Bi2K4Cs [R-3m] / r2SCAN+rVV10 / unit cell volume (hexagonal axes, 42 atoms) 1921 Å³
MnCr6Al6 [Immm] / r2SCAN / unit-cell volume 363.2 Å³ / number of formula units Z 2
GaP [P-6m2] / LDA / conventional cell volume 33.81 Å³ / number of atoms in the cell 2
CdS2O6 [R-3] / r2SCAN / cell volume (hexagonal axes, Z = 3) 391.5 Å³
AlLiO2 [P3m1] / r2SCAN / cell volume V (4 atoms) 34.40 Å³
AlMn3Mo2 [Cmmm] / PBEsol / volume of the conventional unit cell (12 atoms) 150.0 Å³
Hf2S2TeSe [Imm2] / PBEsol / unit cell volume 598.0 Å³ / number of formula units Z 4
AlTiY2 [Immm] / r2SCAN / cell volume 4080 Å³ / number of formula units Z 40
Mg2Zn3Te5 [Imm2] / PBE / unit cell volume 638.4 Å³ / number of atoms in the cell 20
CuAuPd6 [P4/mmm] / HSE06 / cell volume V 119.3 Å³ / number of formula units Z 1
GaAl2PAs2 [I-4m2] / MACE-MPA-0 (machine-learned potential) / cell volume 270.4 Å³ / number of atoms in the cell 12
ZnMg23Sr6 [Fm-3m] / r2SCAN / volume of the conventional unit cell (120 atoms) 3342 Å³
Rb2KNiF5 [P4/mbm] / PBE+U / cell volume V 358.0 Å³ / number of formula units Z 2
CaFeIn4 [Cmcm] / PBE / unit cell volume (24 atoms) 572.9 Å³ / volume per atom 23.87 Å³
GaZn2NaSe4 [I-42m] / r2SCAN+rVV10 / cell volume V (16 atoms) 388.6 Å³
Cd4CaSrAs4 [C2/m] / PET-OMAD-S (machine-learned potential) / volume of the unit cell 485.3 Å³ / number of atoms in the cell 20
GeO2 [Ama2] / PBEsol / volume of the conventional unit cell (Z = 8) 392.3 Å³
pyrite-type MnSe2 [Pa-3] / B3LYP / unit cell volume (12 atoms) 283.0 Å³ / volume per atom 23.58 Å³
Mo5Ti2Nb [I4/mmm] / PBEsol / cell volume (16 atoms) 247.8 Å³ / volume per atom 15.49 Å³
Zn2Cd2STe3 [P3m1] / SCAN / unit cell volume 232.9 Å³ / number of atoms in the cell 8
K2LiLuP2 [Ibam] / r2SCANh / conventional cell volume (24 atoms) 643.9 Å³
A15 SnTa3 / r2SCAN+SOC / unit cell volume 148.2 Å³ / number of formula units Z 2
Zn2NaKP2 [P4mm] / HSE06 / unit-cell volume 128.8 Å³ / number of formula units Z 1
NiSrO2 [Cmcm] / r2SCAN+U / cell volume 221.1 Å³ / number of atoms in the cell 16